First-principles data

r²SCAN+rVV10 predicts that tetragonal Tl4TeBr2 (#122) has a magnitude of the Br quadrupole coupling constant of 11.9 MHz and a highest-frequency Br NQR line of 6.08 MHz. r²SCAN+rVV10 gives silver(110) on top of rhodium(111), fit 4 a work per unit area to separate the interface into two free surfaces of 2.75 J/m2, a shortest film–substrate distance of 2.64 Å and a CPD of -0.964 eV. HSE06 with spin–orbit coupling gives the In0.5Al0.125Ga0.375As/Al0.0625Ga0.9375As0.1875Sb0.8125 heterojunction on a (001) In0.375Al0.625As substrate a conduction-band offset (second layer minus the first layer) of 0.634 eV, a valence-band offset (first layer minus the second layer) of -0.781 eV, a calculated band gap Eg of the first layer of 0.874 eV and a calculated band gap Eg of the second layer of 0.726 eV. HSE06 gives rhombohedral Sn2SeS (#160) a magnetic moment per atom of 0.00 Bohr magnetons per atom. r2SCAN predicts that trigonal Mn2NiPt9 (#164) (+0.8% biaxial strain in the (0001) plane) has a lowest zone-center optical phonon frequency (negative if imaginary) of -34.73 cm-1. r²SCAN+rVV10 gives tetragonal Zr2Nb2Pt (#139) a bulk modulus of 161 GPa. strained cells' levels (r²SCAN, without spin-orbit coupling) gives orthorhombic Ca2CdSb2 (#62) a DP constant for holes of 1.2 eV. HSE06 predicts that orthorhombic MgSnAs2 (#33) (on the lattice of MgGeAs2) has a calculated minimum vertical band gap of 1.881 eV. r²SCAN+U gives Mg30MnFeO32 (Pmmm) an rms atomic displacement of magnesium per Cartesian direction at 298 K of 0.063 Å, an rms atomic displacement of manganese per Cartesian direction at 298 K of 0.062 Å, an rms atomic displacement of iron per Cartesian direction at 298 K of 0.060 Å and an rms atomic displacement of oxygen per Cartesian direction at 298 K of 0.063 Å. r²SCAN with spin–orbit coupling gives tetragonal Ba3In2O6 (#139) a thermopower S (undoped, T = 900 K) of -384 μV K⁻¹. PBEsol predicts that rhombohedral K2SrBe2F8 (#166) has a volume of 13.2 A^3/atom. MACE-MPA-0 (machine-learned potential) predicts that monoclinic CdHg2ZnS3Se (#6) has a volume of 25.9 A^3/atom. r2SCAN gives hexagonal Ni4BC (#187) (1 + 1 superlattice) a volume of 9.1 A^3/atom. PBEsol predicts that Si2N2O (Cmc21) (+1.12% shear strain between [001] and [100]) has a lowest zone-center optical phonon frequency (negative if imaginary) of 177.8 cm-1, an average high-frequency dielectric constant of 3.405 and a n_avg (long-wavelength limit, mean over directions) of 1.845. In the lab, unstrained Si2N2O (sinoite, Cmc21) shows a refractive index of 1.74 (at 589 nm, least principal value). r²SCAN+U predicts that monoclinic KFeMo2O8 (#15) has an oxygen 2p occupation number per atom of 4.8 and a mean energy of the filled oxygen 2p states measured from the valence band edge of -1.89 eV. r²SCAN+rVV10 gives tetragonal Cs2SBr4 (#139) a formation energy relative to the convex hull of 83 meV/atom, an atomization energy per atom of 2.65 eV atom⁻¹ and a ρ_calc of 3.61 g/cm³. r2SCAN gives orthorhombic Hf4O (#64) a reflectivity (450 nm) of 56 %, a reflectivity (550 nm) of 52 %, a reflectivity (633 nm) of 53 % and a reflectivity (650 nm) of 52 %. r²SCAN+rVV10 gives orthorhombic YSe2S (#63) an ε″ (interband, 3 eV) of 2.8 and an ε″ (interband, 5 eV) of 7.7. r2SCAN gives monoclinic IrBiP (#14) a highest longitudinal-optic (LO) polar mode frequency of 413 cm-1. r2SCAN predicts that Yb2O2S (P-3m1) has an average volume of ytterbium atoms by Bader partitioning of 12.8 Å³, an average volume of oxygen atoms by Bader partitioning of 13.5 Å³ and an average volume of sulfur atoms by Bader partitioning of 25.3 Å³. r²SCAN+rVV10 gives monoclinic Rb2HgAuI6 (#12) a conduction-band effective mass along b of 0.34 mₑ, an electron effective mass along a direction 14° from [001] of 5.8 mₑ and an electron effective mass m* along a direction tilted 14° from the reciprocal axis a* of 17 mₑ. r²SCAN+U predicts that rutile-type CrO2 has an a of 4.410 Å and a lattice parameter c of 2.925 Å. In experiments on it, a = 4.41, c = 2.91 Å (tetragonal). r²SCAN+rVV10 gives trigonal KYCdBr6 (#163) a formation energy relative to the convex hull of 26 meV/atom, an atomization energy per atom of 3.46 eV atom⁻¹ and a ρ_calc of 3.88 g/cm³. r2SCAN gives KPdIrO6 (P312) a magnetic moment per atom of 0.22 Bohr magnetons per atom. r2SCAN gives orthorhombic Y3Ni2Al9 (#71) a volume of 18.0 A^3/atom. r²SCAN+rVV10 predicts that rhombohedral YInTe2 (#160) has a zz component of the Y electric-field-gradient tensor in its principal axis system of -0.71 ×10²¹ V/m², a ηQ(Y) of 0.00, a zz component of the In electric-field-gradient tensor in its principal axis system of -2.78 ×10²¹ V/m², a ηQ(In) of 0.00, a magnitude of the In quadrupole coupling constant of 51.8 MHz and a highest-frequency In NQR line of 8.64 MHz. r²SCAN+rVV10 predicts that tetragonal KBaSeBr (#123) has a hole eff. mass (ab plane) of 0.51 mₑ and a hole effective mass along c of 28 mₑ. r2SCAN gives monoclinic Ca8Au2Bi (#12) (remark: elastically unstable) an elastic constant C11 of 55.6 GPa, an elastic constant C12 of 19.8 GPa, an elastic constant C13 of 18.2 GPa, an elastic constant C22 of 57.3 GPa, an elastic constant C23 of 19.6 GPa and an elastic constant C33 of 43.4 GPa. HSE06 with spin–orbit coupling predicts that free holes in trigonal BaCa2Sb2 (#164) has a maximum power factor divided by relaxation time at room temperature of 6.6 ×10¹⁰ W/(m K² s), a maximum power factor divided by relaxation time at 600 K of 18 ×10¹⁰ W/(m K² s) and a maximum power factor divided by relaxation time at 900 K of 26 ×10¹⁰ W/(m K² s). RPBE gives defect chalcopyrite HgIn2Te4 (I-4) an enthalpy of formation of -0.29 eV atom⁻¹. HSE06 gives RaTiN2 (P4/nmm) a calculated minimum direct energy gap of 2.00 eV and a calculated Eg^SOC of 1.46 eV. r2SCAN predicts that orthorhombic SrMgSn (#62) has a reflectivity (450 nm) of 55 %, a reflectivity (550 nm) of 56 %, a reflectivity (633 nm) of 53 % and a reflectivity (650 nm) of 53 %.